Calculated properties

| Compound | Symmetry | System | Method | Remark | Surface energy [J/m2] |
|---|---|---|---|---|---|
| Mg2Cd3Se5 | I-4m2 | (001) surface, ending in half a plane of Cd over Se, Mg, Se, Cd, Se and Cd | r²SCAN+rVV10 | - | 0.63 |
| (110)-oriented tetragonal IrTa4 surface | #87 | d_slab = 10.1 Å | vdW-DF2 | doubtful: it includes the strain energy of another functional's geometry | 3.05 |
| (10-13)-oriented trigonal Bi2LaTe4I surface | #156 | - | r²SCAN+rVV10 | - | 0.37 |
| (110)-oriented tetragonal Au2V3 surface | #139 | d_slab = 8.6 Å | PET-MAD-S 1.6 (machine-learned potential) | - | 1.78 |
| (001)-oriented monoclinic CoCaSi2 surface | #11 | spin-restricted | r2SCAN | - | 1.19 |
| (101)-oriented tetragonal AlTi2 surface | #140 | - | r2SCAN | - | 1.78 |
| (11-20)-oriented rhombohedral Au2MgBa surface | #166 | d_slab = 14.1 Å | MACE-MPA-0 (machine-learned potential) | - | 0.55 |
| (010)-oriented orthorhombic ZnHg4Se4Te surface | #44 | d_slab = 8.7 Å | PET-OMAD-S (machine-learned potential) | - | 0.20 |